According to DFT (PBEsol), hexagonal perovskite Ba5Ta4O15 (ε_[1-100] = -1.6%, uniaxial) has an E_strained − E_unstrained of 2.370 meV/atom and a uniaxial stress (tension positive) of -3.385 GPa.
At the PET-MAD-S 1.6 (machine-learned potential) level, AuAg8 [I4/mmm, #139] (+0.5% biaxial strain parallel to (001)) shows an E_strained − E_unstrained of 0.229 meV/atom and an average in-plane stress (tensile positive) of 0.411 GPa.
At the PET-MAD-S 1.6+D3(BJ) (machine-learned potential) level, X2-Sc2SiO5 (under biaxial strain of +1.5% in the (001) plane, other dimensions fixed) shows an E_strained − E_unstrained of 5.912 meV/atom and an average in-plane stress (tensile positive) of 5.279 GPa.
According to DFT-LDA, RbAlPH [P63mc, #186] (-3% biaxial strain parallel to (0001)) has an E_strained − E_unstrained of 14.39 meV/atom and an average in-plane stress (tensile positive) of -3.673 GPa.
According to EAM (force field), fcc Pt (+1% biaxial strain parallel to (110)) has an E_strained − E_unstrained of 2.840 meV/atom and an average in-plane stress (tensile positive) of 2.975 GPa.
According to MACE-MPA-0 (machine-learned potential), Fe2PtNi9 [Cmmm] (+3% uniaxial strain along [001]) has an E_strained − E_unstrained of 5.161 meV/atom and a uniaxial stress (tension positive) of 5.072 GPa.
According to r2SCAN meta-GGA, VW3O8 [Immm, #71] (ε_[001] = -3.6%, uniaxial) (remark: doubtful) has an E_strained − E_unstrained of 25.17 meV/atom.
According to PET-MAD-S 1.6+D3(BJ) (machine-learned potential), ScIn2AlN4 [R3m] (+2% biaxial strain in the (0001) plane, other dimensions held) has an E_strained − E_unstrained of 14.37 meV/atom and an average in-plane stress (tensile positive) of 9.951 GPa.
At the DFT (PBEsol) level, černýite (Cu2CdSnS4) (ε_[110] = +0.5%, uniaxial) shows an E_strained − E_unstrained of 0.134 meV/atom and a uniaxial stress (tension positive) of 0.393 GPa.
At the PET-OMAD-S (machine-learned potential) level, Cu5AuAg2In6Sn2 [Fmm2] (+2.4% biaxial strain in the (010) plane) shows an E_strained − E_unstrained of 4.865 meV/atom and an average in-plane stress (tensile positive) of 1.537 GPa.
At the r2SCAN+D3(BJ) level, BiSbOS2 [P4/nmm, #129] (+1.5% biaxial strain parallel to (001)) shows an E_strained − E_unstrained of 5.774 meV/atom and an average in-plane stress (tensile positive) of 2.897 GPa.
According to PET-OMat-S (machine-learned potential), SrPd5Ge2 [Immm] (+2.4% biaxial strain in the (001) plane) has an E_strained − E_unstrained of 9.963 meV/atom and an average in-plane stress (tensile positive) of 3.587 GPa.